Simulation summary

Hf2Ti3C4 in C2/m, No. 12; r2SCAN+DMFT at 600 K with a fixed double counting, paramagnetic; calculated paramagnetic-phase band gap from dynamical mean-field theory 0.0 eV; mass renormalisation factor within DMFT 1.06; linear specific-heat coefficient γ (DMFT, per f.u.) 5.6 mJ/(mol K²); largest instantaneous local magnetic moment along one axis from DMFT 1.50 μ_B; largest dynamically screened local magnetic moment along a single axis in the paramagnetic phase (DMFT) 0.08 μ_B